Calculated properties

- Mg2Al2Se3S2 (P-3m1): a thermal average over PBEsol's bands (fitted to HSE06's, with spin-orbit coupling) hole conductivity effective mass (HSE06 bands) 0.719 m₀
- Nb3Al2 (P4/mbm), (100) surface, 10.4 Å film: hybrid DFT (HSE06) calculated VBM–CBM gap 0.00 eV
- cubic K2SiF6 (Fm-3m): DFT (r2SCAN) Fröhlich coupling constant α for electrons 5.00, e⁻ polaron binding energy 209 meV, electron-polaron mass m_pol 2.2 m₀, hole–LO-phonon Fröhlich coupling αh 19.0, average ħω_LO 39 meV
- Ra2H3Cl (P-3m1): DFT (r2SCAN) energy above hull (E_hull) 6 meV/atom, E_coh per atom 3.03 eV per atom, density ρ 5.96 g/cm^3, formation energy with SOC -1.153 eV per atom
- Ru3Y on amorphous HfO2: DFT (r2SCAN) (remark: a learned potential made the glass; this method failed a lab check: effective work function on HfO₂) eWF 3.621 eV
- Ti3InN (Cmcm): DFT (r2SCAN) maximum phonon frequency 618 cm^-1, centroid of the phonon DOS 276 cm^-1, Debye temperature ΘD based on the mean phonon frequency ⟨ω⟩ 530 K, max. phononic bandgap width 128 cm^-1, zero-point vibrational energy 51.4 meV/atom, specific heat capacity at constant volume cV (T = 298 K) 0.387 J g⁻¹ K⁻¹
- Ca2ScZn3 (Cmmm): DFT (r2SCAN) first-neighbor distance r(Sc–Zn) 2.83 Å, first-neighbor distance r(Ca–Zn) 2.96 Å
- amorphous As42Sb6Se52: r2SCAN+rVV10 (remark: a learned potential made the glass; its conductivities tend to be high) Cahill-Pohl minimum thermal conductivity at 300 K 0.26 W m-1 K-1, glass-limit thermal conductivity from Cahill's formula for T ≫ ΘD 0.27 W m-1 K-1, longitudinal acoustic velocity 2.19 km/s, transverse sound velocity 1.17 km/s
- BaBi2F8 (C2/m): DFT (r2SCAN) conduction-band effective mass normal to the (001) plane 0.64 m₀, electron m* (∥ b) 1.5 m₀, electron m* (∥ a) 3.3 m₀
- Ra2ThS6 (P4_2/nmc): r2SCAN+rVV10 ⟨q_Bader⟩(Ra) 1.55 e, ⟨q_Bader⟩(Th) 2.33 e, ⟨q_Bader⟩(S) -0.91 e
- Li3Pt2Si (I4_1/amd): DFT (r2SCAN) σ_abs/V for a small spherical nanoparticle in water at λ = 400–700 nm 20 μm²/μm³, σ_abs/V for a small spherical nanoparticle in water at λ = 700–1350 nm 4.9 μm²/μm³
- cubic LiF(100) grown on orthorhombic Sr2Ta2O7(010): r2SCAN+rVV10 with HSE06 band edges VBO (LiF relative to Sr2Ta2O7) -2.31 eV, CBO (LiF relative to Sr2Ta2O7) 5.18 eV
- Hf2Ru5AlB2 (P4/mbm): DFT (r2SCAN) EFG tensor eigenvalue Vzz for Hf -10.4 ×10²¹ V/m², quadrupole asymmetry parameter for hafnium 0.78, unsigned quadrupole coupling constant (QCC) of Hf 845 MHz, highest ν_NQR(Hf) 169 MHz, EFG tensor eigenvalue Vzz for Al 0.80 ×10²¹ V/m², quadrupole asymmetry parameter for aluminum 0.00
- Ti substituting for Ni at the NiSi2(001)/Si(001) interface, 1.69×10¹⁴ per cm²: DFT (r2SCAN) (remark: another sort of site lies lower; an idealized interface; this method failed its lab check) interstitial site energy in the bulk-like region of Si, referenced to the main interfacial site 0.64 eV, E(Ni site, 1st atomic layer of NiSi2) − E(main interface site) 0.00 eV, relative energy (Si site in the 2nd atomic layer of NiSi2 vs. main interface site) -1.42 eV, ΔE vs. main interface site (Ni site, 3rd atomic layer of NiSi2) 0.37 eV, ΔE (substituting for Ni in bulk NiSi2, relative to the main interface site) 0.06 eV, ΔE (substituting for Si in bulk NiSi2, relative to the main interface site) -1.43 eV
- Mg5Au2Ge (Pbam): DFT (r2SCAN) formation enthalpy -0.40 eV per atom
- BaSr2SnSe4 (Imma): r2SCAN+rVV10 rigidity modulus 26.6 GPa, Young's modulus 67.0 GPa, Poisson's ratio σ 0.26, density ρ 4.98 g/cm^3, incompressibility K 46.7 GPa, universal anisotropy index A^U 1.3
- Ca4MgIn3 (R-3m): DFT (r2SCAN) Drude plasma frequency 4.29 eV, rms band velocity at the Fermi level 6.53 ×10⁵ m/s, ρλ 18.7 ×10⁻¹⁶ Ω m², plasma frequency along the direction where it is lowest 4.29 eV, highest plasma frequency ωp in any direction 4.30 eV, resistivity scaling figure of merit ρλ for the best axis 18.4 ×10⁻¹⁶ Ω m²
- PtTeSe on Cu2WS4: r2SCAN+rVV10 interlayer binding energy 13.58 meV Å⁻², d_int 3.301 Å, potential step due to the interface dipole 0.046 eV
- Pd(BF4)F (P4/n): DFT (r2SCAN) root-mean-square displacement of Pd along one axis at 298 K 0.095 Å, root-mean-square displacement of B along one axis at 298 K 0.116 Å, root-mean-square displacement of F along one axis at 298 K 0.144 Å
- SrLa2SnO6 (R3): DFT (r2SCAN) elastic constant C15 11.6 GPa
- SnSTe (F-43m): DFT (r2SCAN) lowest optical phonon frequency at Γ (imaginary shown as negative) 41.64 cm^-1
- Cs2NaVCl6 (Fm-3m): r2SCAN+U+rVV10 rigidity modulus 16.3 GPa, Young's modulus 40.8 GPa, Poisson's ratio σ 0.25, density ρ 3.40 g/cm^3, incompressibility K 27.2 GPa, universal anisotropy index A^U 0.04
- KBi2CuS4 (Cmc21), (100) surface, ending in KBi2CuS4 over KBi2CuS4: DFT (r2SCAN) γ_surf 0.44 J/m2
- Ba3TiTa2O9 (P-1): r2SCAN+U formation enthalpy -3.35 eV per atom